Calculated properties

Formula & Space group & Theory & E$_b$ (lowest direct exciton) [eV] & Spectral position of the lowest-energy bright exciton [eV] & Refractive index n at 589 nm with electron-hole interaction \\
\hline
BaCaW$_{2}$O$_{8}$ & #119 & HSE06+BSE & 2.074 & 4.524 & 1.856 \\